When NiPtAg4Cu10 (space group Pm) is calculated with GGA-PBEsol, the cell volume V is 207.6 Å³ and the number of atoms in the cell is 16.

We ran PET-OMat-S (machine-learned potential) on Na2Pt (space group P6_3/mmc) and found that its unit cell volume (Z = 2) is 130.0 Å³.

When BaPbTi2O6 (space group Pmm2) is calculated with SCAN (remark: doubtful: it relaxed to a cell whose proportions differ from the given one's by over 8%), the unit-cell volume is 127.8 Å³ and the number of formula units Z is 1.

We ran GGA-PBE on Tm3Nd9Fe2Bi4 (space group Pm) and found that its unit cell volume (Z = 1) is 536.0 Å³.